Simulation summary

Pt2Cu5Ga (Pbam) by r2SCAN → formation energy relative to the convex hull 0.0 meV atom⁻¹, cohesive energy 4.49 eV/atom, Fermi-level density of states 0.21 per eV per atom, unenhanced Sommerfeld coefficient γ 4.08 mJ/(mol K²), mass per unit volume 12.63 g cm⁻³, formation energy with SOC -0.273 eV/atom
NbPt3 (P4/mmm), on the lattice of MoPt3 by PBEsol+DMFT → γ 7.388 mJ/(mol K²)
Ba4AgSn (C2/c) by r2SCAN → formation energy relative to the convex hull 75 meV atom⁻¹, cohesive energy 2.78 eV/atom, Fermi-level density of states 0.76 per eV per atom, unenhanced Sommerfeld coefficient γ 10.80 mJ/(mol K²), mass per unit volume 4.59 g cm⁻³, formation energy with SOC -0.399 eV/atom
RbHfF5 (Cmce) by r2SCAN → Cv (T = 50 K) 41.3 J/(mol K), Cv (T = 100 K) 81.2 J/(mol K), Cv (T = 200 K) 128.8 J/(mol K), Cv (T = 298 K) 149.1 J/(mol K), Cv (T = 600 K) 167.3 J/(mol K), Cv (T = 1000 K) 172.2 J/(mol K)
CeCdSn2 (P4/mmm) by r2SCAN → formation energy relative to the convex hull 0.0 meV atom⁻¹, cohesive energy 3.42 eV/atom, Fermi-level density of states 0.65 per eV per atom, unenhanced Sommerfeld coefficient γ 6.16 mJ/(mol K²), mass per unit volume 7.88 g cm⁻³, formation energy with SOC -0.526 eV/atom
Ca4ScHf3As8 (R-3m) by r2SCAN → formation energy relative to the convex hull 10 meV atom⁻¹, cohesive energy 4.77 eV/atom, Fermi-level density of states 0.17 per eV per atom, unenhanced Sommerfeld coefficient γ 6.6 mJ/(mol K²), mass per unit volume 6.08 g cm⁻³, formation energy with SOC -1.369 eV/atom
ZrPdSi (P63mc) by PBEsol+DMFT → γ 2.145 mJ/(mol K²)
ZrSnSe4 (Imm2) by r²SCAN+rVV10 → vibrational entropy at 50 K 36.0 J/(mol K), vibrational entropy at 100 K 94.2 J/(mol K), vibrational entropy at 200 K 180.0 J/(mol K), vibrational entropy at 298 K 235.8 J/(mol K), vibrational entropy at 600 K 337.8 J/(mol K), vibrational entropy at 1000 K 414.0 J/(mol K)
CrSb7As24Te48 (Cm) by a learned potential, harmonic, on a structure that the potential relaxed and DFT didn't → upper-to-lower edge frequency ratio of the lowest phonon band gap (machine-learning potential, 1 if no gap) 1.06, E_ZP (ML potential) 19.9 meV atom⁻¹, S_vib (298 K, MLIP) 3608 J/(mol K)
Sc3Zr3MnAs2 (P-62m) by r2SCAN → formation energy relative to the convex hull 76 meV atom⁻¹, cohesive energy 4.93 eV/atom, Fermi-level density of states 0.87 per eV per atom, unenhanced Sommerfeld coefficient γ 18.45 mJ/(mol K²), mass per unit volume 5.55 g cm⁻³
MgZrAu2 (Fm-3m) by r2SCAN → formation energy relative to the convex hull 0.0 meV atom⁻¹, cohesive energy 4.21 eV/atom, Fermi-level density of states 0.46 per eV per atom, unenhanced Sommerfeld coefficient γ 4.28 mJ/(mol K²), mass per unit volume 11.3 g cm⁻³, formation energy with SOC -0.670 eV/atom
Ag6SbF12 (R-3) by r2SCAN → vibrational entropy at 50 K 131 J/(mol K), vibrational entropy at 100 K 289 J/(mol K), vibrational entropy at 200 K 524 J/(mol K), vibrational entropy at 298 K 688 J/(mol K), vibrational entropy at 600 K 999 J/(mol K), vibrational entropy at 1000 K 1237 J/(mol K)
Ca5Ag4 (P21/c) by r2SCAN → formation energy relative to the convex hull 12 meV atom⁻¹, cohesive energy 2.71 eV/atom, Fermi-level density of states 0.57 per eV per atom, unenhanced Sommerfeld coefficient γ 12.06 mJ/(mol K²), mass per unit volume 4.17 g cm⁻³
Mg14AlSb (P-6m2) by r2SCAN → formation energy relative to the convex hull 59 meV atom⁻¹, cohesive energy 1.90 eV/atom, Fermi-level density of states 0.34 per eV per atom, unenhanced Sommerfeld coefficient γ 13.0 mJ/(mol K²), mass per unit volume 2.30 g cm⁻³, formation energy with SOC -0.024 eV/atom
Pd2SnS3 (P-3m1) by r2SCAN → formation energy relative to the convex hull 115 meV atom⁻¹, cohesive energy 3.76 eV/atom, Fermi-level density of states 0.45 per eV per atom, unenhanced Sommerfeld coefficient γ 6.36 mJ/(mol K²), mass per unit volume 6.11 g cm⁻³, formation energy with SOC -0.372 eV/atom
Nb3Al2C (P4132) by r²SCAN, harmonic → r2SCAN first phonon gap ω_top/ω_bottom (no gap = 1) 1.03, E_ZPE (r2SCAN) 53.8 meV atom⁻¹, lattice vibrational entropy (r2SCAN, T = 298 K) 132.0 J/(mol K)
Cs2AgPdF6 (Fm-3m) by r2SCAN → formation energy relative to the convex hull 0.0 meV atom⁻¹, cohesive energy 3.50 eV/atom, Fermi-level density of states 0.15 per eV per atom, unenhanced Sommerfeld coefficient γ 3.6 mJ/(mol K²), mass per unit volume 5.73 g cm⁻³
Y4AsS3 (Pm-3m) by r2SCAN → formation energy relative to the convex hull 0.0 meV atom⁻¹, cohesive energy 5.70 eV/atom, Fermi-level density of states 0.39 per eV per atom, unenhanced Sommerfeld coefficient γ 7.36 mJ/(mol K²), mass per unit volume 4.96 g cm⁻³
MnPd7 (Fm-3m) by r2SCAN → vibrational entropy at 50 K 27.2 J/(mol K), vibrational entropy at 100 K 98.4 J/(mol K), vibrational entropy at 200 K 212.0 J/(mol K), vibrational entropy at 298 K 286.4 J/(mol K), vibrational entropy at 600 K 422.4 J/(mol K), vibrational entropy at 1000 K 524.0 J/(mol K)
WMo3 (Fm-3m) by r2SCAN → Cv (T = 50 K) 17.2 J/(mol K), Cv (T = 100 K) 56.0 J/(mol K), Cv (T = 200 K) 85.2 J/(mol K), Cv (T = 298 K) 92.8 J/(mol K), Cv (T = 600 K) 98.0 J/(mol K), Cv (T = 1000 K) 99.2 J/(mol K)
BaCuGa (P-1) by r²SCAN+rVV10 → formation energy relative to the convex hull 61 meV atom⁻¹, cohesive energy 3.41 eV/atom, Fermi-level density of states 0.51 per eV per atom, unenhanced Sommerfeld coefficient γ 3.60 mJ/(mol K²), mass per unit volume 5.12 g cm⁻³
RhAuCd2In2 (P4mm), 1 + 1 superlattice by PBEsol+DMFT → γ 6.834 mJ/(mol K²)
NiPdPtAl (I-4m2) by r2SCAN → formation energy relative to the convex hull 66 meV atom⁻¹, cohesive energy 5.11 eV/atom, Fermi-level density of states 0.54 per eV per atom, unenhanced Sommerfeld coefficient γ 5.12 mJ/(mol K²), mass per unit volume 11.91 g cm⁻³, formation energy with SOC -0.596 eV/atom
ZrMnSb2 (P-3m1) by r2SCAN → formation energy relative to the convex hull 0.0 meV atom⁻¹, cohesive energy 4.05 eV/atom, Fermi-level density of states 0.40 per eV per atom, unenhanced Sommerfeld coefficient γ 3.72 mJ/(mol K²), mass per unit volume 6.87 g cm⁻³, formation energy with SOC -0.548 eV/atom
ZrMn5P3 (P21/m) by r2SCAN → formation energy relative to the convex hull 0.0 meV atom⁻¹, cohesive energy 4.32 eV/atom, Fermi-level density of states 0.45 per eV per atom, unenhanced Sommerfeld coefficient γ 9.54 mJ/(mol K²), mass per unit volume 6.43 g cm⁻³
CoGa(BO3)2 (R-3) by r²SCAN+U → vibrational entropy at 50 K 2 J/(mol K), vibrational entropy at 100 K 15 J/(mol K), vibrational entropy at 200 K 61 J/(mol K), vibrational entropy at 298 K 110 J/(mol K), vibrational entropy at 600 K 235 J/(mol K), vibrational entropy at 1000 K 348 J/(mol K)
In2CrBr4 (I4/mmm) by r²SCAN+U+rVV10 → formation energy relative to the convex hull 62 meV atom⁻¹, Fermi-level density of states 0.11 per eV per atom, unenhanced Sommerfeld coefficient γ 1.75 mJ/(mol K²), mass per unit volume 4.59 g cm⁻³
Ga2AlP2As (Cm) by r2SCAN → wavenumber of the lowest-lying optical phonon at the Brillouin zone centre (negative if imaginary) 95.53 cm^-1, average linear thermal expansion coefficient at 300 K 4.522 10⁻⁶/K, Grüneisen parameter at 300 K 0.665, C_p at 300 K 131.10 J/(mol K), entropy S at T = 298.15 K 157.08 J/(mol K)
Sc2Zn16Al (R3m) by r2SCAN → formation energy relative to the convex hull 1 meV atom⁻¹, cohesive energy 2.06 eV/atom, Fermi-level density of states 0.20 per eV per atom, unenhanced Sommerfeld coefficient γ 8.7 mJ/(mol K²), mass per unit volume 6.79 g cm⁻³
Ba6ZrS8 (Fm-3m) by r²SCAN+rVV10 → vibrational entropy at 50 K 74 J/(mol K), vibrational entropy at 100 K 206 J/(mol K), vibrational entropy at 200 K 412 J/(mol K), vibrational entropy at 298 K 550 J/(mol K), vibrational entropy at 600 K 806 J/(mol K), vibrational entropy at 1000 K 994 J/(mol K)
La3Mg2Co (Cmmm) by r2SCAN → formation energy relative to the convex hull 95 meV atom⁻¹, cohesive energy 3.34 eV/atom, Fermi-level density of states 0.92 per eV per atom, unenhanced Sommerfeld coefficient γ 12.96 mJ/(mol K²), mass per unit volume 5.00 g cm⁻³
EuSi2 (P6/mmm) by r2SCAN → formation energy relative to the convex hull 40 meV atom⁻¹, cohesive energy 4.37 eV/atom, Fermi-level density of states 0.48 per eV per atom, unenhanced Sommerfeld coefficient γ 3.39 mJ/(mol K²), mass per unit volume 5.66 g cm⁻³ [measured: EuSi2 (α-ThSi2 type, I41/amd): density 5.47 g/cm³ (high-pressure high-temperature synthesised form, X-ray diffraction)]